With r²SCAN, we obtain for Ag2GaBS4 (I-4, no. 82) a lowest q = 0 optical phonon frequency ν_opt (minus sign if imaginary) of 32.48 1/cm, a mean linear expansion coefficient α at 300 K of 7.411 ppm/K, a mode-averaged Grüneisen parameter at T = 300 K of 0.943, a Cp(300 K) of 172.16 J/(mol K) and an entropy S at T = 298.15 K of 239.28 J/(mol K).

With r²SCAN, we obtain for TaV2B6 (P6/mmm) a convex hull distance ΔE_hull of 37 meV/atom, an E_coh of 6.78 eV/atom, a N(EF) of 0.42 per eV per atom, a γ_bare of 8.91 mJ/(mol K²), a D_calc of 7.75 g/cm^3 and an E_form (SOC) of -0.727 eV/atom.

With r²SCAN, we obtain for KGaCr2O8 (C2/m, no. 12) a molar heat capacity at constant volume at 50 K of 48 J/(mol K), a molar heat capacity at constant volume at 100 K of 106 J/(mol K), a molar heat capacity at constant volume at 200 K of 178 J/(mol K), a molar heat capacity at constant volume at 298 K of 217 J/(mol K), a molar heat capacity at constant volume at 600 K of 269 J/(mol K) and a molar heat capacity at constant volume at 1000 K of 287 J/(mol K).

With r²SCAN+rVV10, we obtain for Ti2PTe2 (R-3m, no. 166) a convex hull distance ΔE_hull of 0.0 meV/atom, an E_coh of 4.72 eV/atom, a N(EF) of 0.40 per eV per atom, a γ_bare of 4.70 mJ/(mol K²), a D_calc of 5.73 g/cm^3 and an E_form (SOC) of -1.041 eV/atom.

Calculations on Ba4AgAsI2 (P2/m, no. 10) with r²SCAN+rVV10 yield a convex hull distance ΔE_hull of 65 meV/atom, an E_coh of 3.54 eV/atom, a N(EF) of 0.47 per eV per atom, a γ_bare of 8.96 mJ/(mol K²), a D_calc of 4.95 g/cm^3 and an E_form (SOC) of -1.278 eV/atom.

With r²SCAN+rVV10, we obtain for amorphous P13Te76Se11 (remark: a learned potential made the glass) a vibrational contribution to the entropy at 300 K of 5.79 k_B per atom and a ZPVE of 21.0 meV/atom.

With PBEsol+DMFT, we obtain for Cr3Cu (Pm-3n, no. 223) a γel of 13.024 mJ/(mol K²).

With r²SCAN, harmonic, we obtain for Sc2Ni2In (P4/mbm) an ω_upper/ω_lower of the lowest phonon gap (r2SCAN, 1 if none) of 1, a vibrational zero-point energy at the r²SCAN level of 28.3 meV/atom and a lattice vibrational entropy (r2SCAN, T = 298 K) of 174.5 J/(mol K).

With r²SCAN, we obtain for Fe3Al (P63/mmc, no. 194) a convex hull distance ΔE_hull of 50 meV/atom, an E_coh of 4.53 eV/atom, a N(EF) of 0.46 per eV per atom, a γ_bare of 4.32 mJ/(mol K²) and a D_calc of 6.59 g/cm^3. Measurements on Fe3Al (DO3, Fm-3m) find a density of 6720 kg/m³ (nominal Fe3Al, alloy listed with about 2.5 wt% Cr and 1 wt% Nb).

Calculations on RhZn3Ga (P213, no. 198) with r²SCAN yield a convex hull distance ΔE_hull of 37 meV/atom, an E_coh of 2.86 eV/atom, a N(EF) of 0.21 per eV per atom, a γ_bare of 2.50 mJ/(mol K²) and a D_calc of 8.60 g/cm^3.

Calculations on ScInS3 (Cmc21, no. 36) with r²SCAN+rVV10 yield a 50 K vibrational entropy of 17.5 J/(mol K), a 100 K vibrational entropy of 49.0 J/(mol K), a 200 K vibrational entropy of 107.5 J/(mol K), a 298 K vibrational entropy of 150.5 J/(mol K), a 600 K vibrational entropy of 233.0 J/(mol K) and a 1000 K vibrational entropy of 296.0 J/(mol K).

With r²SCAN+rVV10, we obtain for SrThP2S8 (P42/mbc) a molar heat capacity at constant volume at 50 K of 73 J/(mol K), a molar heat capacity at constant volume at 100 K of 149 J/(mol K), a molar heat capacity at constant volume at 200 K of 226 J/(mol K), a molar heat capacity at constant volume at 298 K of 258 J/(mol K), a molar heat capacity at constant volume at 600 K of 287 J/(mol K) and a molar heat capacity at constant volume at 1000 K of 295 J/(mol K).

Calculations on YNi4Ge2 (P42/mnm, no. 136) with r²SCAN yield a convex hull distance ΔE_hull of 28 meV/atom, an E_coh of 4.87 eV/atom, a N(EF) of 0.82 per eV per atom, a γ_bare of 13.51 mJ/(mol K²) and a D_calc of 7.99 g/cm^3.

With r²SCAN, we obtain for ScZnAl2 (P4/mmm, no. 123) a convex hull distance ΔE_hull of 3 meV/atom, an E_coh of 3.62 eV/atom, a N(EF) of 0.29 per eV per atom, a γ_bare of 2.72 mJ/(mol K²) and a D_calc of 4.07 g/cm^3.

Calculations on Hf4C3 (R-3m, no. 166) with r²SCAN yield a 50 K vibrational entropy of 11.2 J/(mol K), a 100 K vibrational entropy of 46.2 J/(mol K), a 200 K vibrational entropy of 109.9 J/(mol K), a 298 K vibrational entropy of 159.6 J/(mol K), a 600 K vibrational entropy of 266.0 J/(mol K) and a 1000 K vibrational entropy of 351.4 J/(mol K).

Calculations on MgO2 (Pnnm, no. 58) with r²SCAN, harmonic, at constant volume yield a constant-volume heat capacity at 298 K (r2SCAN, harmonic approximation) of 53.7 J/(mol K).

With r²SCAN, harmonic, at constant volume, we obtain for Co2HfGe (Fm-3m, no. 225) a constant-volume heat capacity at 298 K (r2SCAN, harmonic approximation) of 93.6 J/(mol K).

With r²SCAN, we obtain for La2MgPt4Si3 (P-4m2, no. 115) a convex hull distance ΔE_hull of 14 meV/atom, an E_coh of 5.77 eV/atom, a N(EF) of 0.40 per eV per atom, a γ_bare of 9.5 mJ/(mol K²), a D_calc of 10.3 g/cm^3 and an E_form (SOC) of -1.121 eV/atom.

With r²SCAN+rVV10, we obtain for AuAlTe (C2/m) a 50 K vibrational entropy of 21.0 J/(mol K), a 100 K vibrational entropy of 49.2 J/(mol K), a 200 K vibrational entropy of 89.7 J/(mol K), a 298 K vibrational entropy of 116.7 J/(mol K), a 600 K vibrational entropy of 167.1 J/(mol K) and a 1000 K vibrational entropy of 205.2 J/(mol K).

Calculations on LaAu3Ga4 (P4/mmm, no. 123) with r²SCAN yield a convex hull distance ΔE_hull of 18 meV/atom, an E_coh of 3.74 eV/atom, a N(EF) of 0.43 per eV per atom, a γ_bare of 8.16 mJ/(mol K²), a D_calc of 10.35 g/cm^3 and an E_form (SOC) of -0.573 eV/atom.

Calculations on Mn3FeN4 (I-42m) with r²SCAN yield a convex hull distance ΔE_hull of 69 meV/atom, an E_coh of 4.60 eV/atom, a N(EF) of 0.21 per eV per atom, a γ_bare of 3.84 mJ/(mol K²) and a D_calc of 5.21 g/cm^3.

With r²SCAN, we obtain for Ca2LaTaN4 (Pmn21, no. 31) a molar heat capacity at constant volume at 50 K of 30.4 J/(mol K), a molar heat capacity at constant volume at 100 K of 72.8 J/(mol K), a molar heat capacity at constant volume at 200 K of 128.8 J/(mol K), a molar heat capacity at constant volume at 298 K of 157.6 J/(mol K), a molar heat capacity at constant volume at 600 K of 186.4 J/(mol K) and a molar heat capacity at constant volume at 1000 K of 194.4 J/(mol K).

Calculations on the (0 0 1) WMo2O6 surface (P42/mnm, no. 136) (8.1 Å thick film) with PBEsol+DMFT yield a γel of 11.295 mJ/(mol K²).

Calculations on CsNiScS3 (P21/m, no. 11) with r²SCAN+rVV10 yield a convex hull distance ΔE_hull of 62 meV/atom, an E_coh of 4.67 eV/atom, a N(EF) of 0.25 per eV per atom, a γ_bare of 3.54 mJ/(mol K²) and a D_calc of 3.73 g/cm^3.

Calculations on Y2IrCu (Fm-3m) with r²SCAN yield a convex hull distance ΔE_hull of 31 meV/atom, an E_coh of 5.42 eV/atom, a N(EF) of 0.57 per eV per atom, a γ_bare of 5.40 mJ/(mol K²), a D_calc of 8.89 g/cm^3 and an E_form (SOC) of -0.596 eV/atom.

Calculations on TaMnNi2 (P4/mmm, no. 123) with PBEsol+DMFT yield a γel of 43.72 mJ/(mol K²).

With r²SCAN, we obtain for V4RuRh4 (I4/mmm, no. 139) a convex hull distance ΔE_hull of 89 meV/atom, an E_coh of 5.52 eV/atom, a N(EF) of 0.88 per eV per atom, a γ_bare of 18.63 mJ/(mol K²) and a D_calc of 9.71 g/cm^3.

Calculations on TaNbMn2 (P4/mmm) with r²SCAN yield an E_coh of 5.27 eV/atom, a N(EF) of 0.27 per eV per atom, a γ_bare of 2.56 mJ/(mol K²), a D_calc of 11.25 g/cm^3 and an E_form (SOC) of -0.061 eV/atom.

Calculations on amorphous Zn54In46 oxide with r²SCAN+rVV10 (remark: a learned potential made the glass) yield a vibrational contribution to the entropy at 300 K of 2.80 k_B per atom and a ZPVE of 58.0 meV/atom.

Calculations on Ca2V2O7 (Ima2, no. 46) with a learned potential, harmonic, on a structure that the potential relaxed and DFT didn't yield an upper-to-lower edge frequency ratio of the lowest phonon band gap (machine-learning potential, 1 if no gap) of 1.06, a vibrational zero-point energy calculated with a machine learning force field of 70.6 meV/atom and a vibrational entropy at 298 K from a machine-learning potential of 205 J/(mol K). In experiments on Ca2V2O7 (P-1), the standard entropy is 220.5 J/(mol K) (298 K).

Calculations on NbMoS3Se (P1, no. 1) with PBEsol+DMFT yield a γel of 6.282 mJ/(mol K²).

Calculations on HfNi7 (P-6m2, no. 187) with PBEsol+DMFT yield a γel of 60.264 mJ/(mol K²).